Calculations on ScAg5As (P4/mmm) (fixed ScPd5As cell) with r2SCAN yield a density of states within about 0.2 eV of the Fermi level of 0.479 states/eV per atom.

Calculations on Ca6Mg2CN (P4/mmm) (at 2 GPa) with r2SCAN yield a density of states within about 0.2 eV of the Fermi level of 0.837 states/eV per atom.

With HSE06, we obtain for Ti3RuZn2 (P4/mmm) (+2% uniaxial strain along [001]) a density of states within about 0.2 eV of the Fermi level of 0.227 states/eV per atom.

Calculations on ZrSnS2Se2 (C2/m) with LDA yield a density of states within about 0.2 eV of the Fermi level of 0.208 states/eV per atom.